| compound | symmetry | theory | result |
|---|---|---|---|
| orthorhombic Ba2AuP | Pmc21 | r2SCAN+rVV10 | unit-cell volume (8 atoms) 250.0 Å³ |
| Sc15In16ZrS48 | P1 | r2SCAN+rVV10 | unit-cell volume (80 atoms) 1865 Å³; volume per atom 23.31 Å³ |
| rhombohedral BeHgS2 | R3m | LAK | unit-cell volume (hexagonal axes) 245.5 Å³; number of formula units Z 3 |
| Ge2SbGaSe5 | P3m1 | LDA | unit-cell volume 197.2 Å³; number of formula units Z 1 |